DFT results

Calculations on Ni₂Pd₆Au (#12) with DFT-r2SCAN yield a plasma frequency ωp of 4.32 eV, a Fermi-surface rms average of vF of 3.80 ×10⁵ m/s, a bulk resistivity × electron mean free path of 14.4 ×10⁻¹⁶ Ω m², a lowest plasma frequency ωp of 4.07 eV, a max. plasma freq. of 4.65 eV and a ρλ product along the best axis of 13.4 ×10⁻¹⁶ Ω m².
With DFT-r2SCAN, we obtain for CaMg₆Si₂ (#123) a free-carrier plasma energy without interband screening of 4.85 eV, a lowest principal unscreened plasma frequency of 4.78 eV, a lowest plasmon energy of 12.53 eV, a LSPR quality factor −ε′/ε″ (λ = 633 nm) of 0.27, a solar absorptivity of the opaque material of 35 % and a luminous transmittance T_lum for a 10 nm thin film of 16 %.
Calculations on PtGaO₂ (#166) with DFT-r2SCAN yield a Ga-site Vzz of 2.38 ×10²¹ V/m², a quadrupole asymmetry parameter for gallium of 0.00, a modulus of the gallium nuclear quadrupole coupling e²Qq/h of 9.85 MHz, a highest Ga NQR frequency of 4.93 MHz, an O-site Vzz of 5.92 ×10²¹ V/m² and a quadrupole asymmetry parameter for oxygen of 0.00.
With DFT-r2SCAN, we obtain for the (011) surface plane of ordered W₀.₅Mo₀.₅O₃ (#38) a surface energy of 0.42 J m-2.